[HSE06] Bi12 O20 Sn1 (No. 197), V_O center, Wyck. 8c, x/a = 0.19, y/b = 0.19, z/c = 0.19 (remark: further charges may be stable): transition level (+2/0) above Ev = 2.50 eV, transition level (+2/0) below Ec = 1.01 eV
[HSE06] 4H-SiC (P63mc), Cl on C's site next to vanadium (V, which isn't a vacancy) on Si's site (remark: Cl_C–V_Si(+4) may not be converged; at or just beyond a band edge in HSE06): transition level (+4/+3) above Ev = 0.00 eV, transition level (+4/+3) below Ec = 3.14 eV
[r²SCAN with HSE06 band edges] Rh2O3(II)-type Al2O3, Ti_Al center: donor level (+1/0) above Ev = 4.18 eV, donor level (+1/0) below Ec = 3.31 eV, acceptor level (0/-1) above Ev = 6.26 eV, acceptor level (0/-1) below Ec = 1.23 eV
[HSE06] Ag2 S2 Se1 Sn1 (No. 36), N_S center: donor level (+1/0) above Ev = 0.32 eV, donor level (+1/0) below Ec = 0.73 eV, acceptor level (0/-1) above Ev = 0.63 eV, acceptor level (0/-1) below Ec = 0.42 eV